Simulation summary

[r2SCAN] ScHf10N12 [R3m]: unit cell volume (hexagonal axes, 69 atoms) = 812.1 Å³
[PBE+D3(BJ)] AlBNAs [P-6m2]: unit cell volume (Z = 1) = 60.76 Å³
[MACE-MPA-0 (machine-learned potential)] Ru5Ni2Ge4 [P3m1]: unit cell volume (11 atoms) = 155.4 Å³, volume per atom = 14.13 Å³
[r2SCAN] LiCa2ScC4 [Immm]: unit cell volume = 224.5 Å³, number of formula units Z = 2
[r2SCAN+U] LaCuF5 [C2/c]: unit cell volume = 452.5 Å³, number of atoms in the cell = 28
[MACE-MPA-0 (machine-learned potential)] TiCo2In [Fm-3m]: unit cell volume = 224.0 Å³, number of formula units Z = 4, volume per atom = 14.00 Å³
[SG4] AuAlSSe [I212121]: unit cell volume = 349.1 Å³, number of atoms in the cell = 16, volume per atom = 21.82 Å³
[r2SCAN] NaLuHg2O4 [C2/m]: unit cell volume (16 atoms) = 249.4 Å³
[PET-OMat-S (machine-learned potential)] Ru2AgNiAl4 [P4mm]: unit cell volume (8 atoms) = 111.7 Å³
[r2SCAN+U] Rb2NiMnCl6 [P4/mmm]: unit cell volume (10 atoms) = 244.8 Å³, volume per atom = 24.48 Å³
[r2SCAN] Ni3AuIn8 [Pm-3m]: unit cell volume (Z = 1) = 247.5 Å³
[SevenNet-l3i5 (machine-learned potential)] Nd2Ir2O7 [Fd-3m]: unit cell volume = 1149 Å³, number of atoms in the cell = 88, volume per atom = 13.05 Å³
[r2SCAN] LiIrF5 [C2/c]: unit cell volume = 361.2 Å³, number of formula units Z = 4
[r2SCAN+U] NiPuF6 [R-3]: unit cell volume (hexagonal axes) = 349.2 Å³, number of formula units Z = 3
[r2SCAN] In2AsSb [P-4m2]: unit cell volume = 127.2 Å³, number of atoms in the cell = 4
[r2SCAN] CaTh2Ni2 [P-6m2]: unit cell volume (5 atoms) = 142.3 Å³, volume per atom = 28.46 Å³
[HSE03] Fe7Al2 [P-3m1] (remark: doubtful): unit cell volume = 114.5 Å³, number of formula units Z = 1, volume per atom = 12.72 Å³
[r2SCAN] B2P2O7F2 [P3]: unit cell volume (13 atoms) = 139.8 Å³
[PBEsol] Ca2YAgSe4 [P2/m]: unit cell volume = 193.6 Å³, number of formula units Z = 1
[HSE06] Cs2HgPbSe4 [I-4]: unit cell volume (Z = 2) = 610.1 Å³
[SevenNet-0 (machine-learned potential)] CuGaSSe [I212121]: unit cell volume = 331.9 Å³, number of atoms in the cell = 16
[r2SCAN+U] pseudobrookite MgTi2O5: unit cell volume (Z = 4) = 364.8 Å³, volume per atom = 11.40 Å³
[r2SCAN] ScTi2VC4 [R-3m]: unit cell volume (hexagonal axes) = 248.4 Å³, number of formula units Z = 3
[PBE] ZrNbGe2 [Immm]: unit cell volume (8 atoms) = 145.5 Å³
[r2SCAN] LiCuPt6O8 [Pm-3]: unit cell volume = 183.2 Å³, number of atoms in the cell = 16
[PET-OMat-S (machine-learned potential)] ScInAl2N4 [R3m]: unit cell volume (hexagonal axes) = 248.2 Å³, number of atoms in the cell = 24
[SG4] KGeP [R3m]: unit cell volume (hexagonal axes) = 221.2 Å³, number of atoms in the cell = 9
[HSE06] HfZrMo2 [P4/mmm]: unit cell volume = 72.70 Å³, number of atoms in the cell = 4, volume per atom = 18.17 Å³
[r2SCAN+D4] NOI [Pmc21]: unit cell volume = 212.2 Å³, number of formula units Z = 2
[r2SCAN] LaC2 [Immm]: unit cell volume = 295.4 Å³, number of formula units Z = 6
[r2SCAN+D4] Bi7CdGe8Te20 [P3m1]: unit cell volume (36 atoms) = 1113 Å³, volume per atom = 30.92 Å³
[PBEsol] hexagonal Gd2O3: unit cell volume (Z = 1) = 69.39 Å³, volume per atom = 13.88 Å³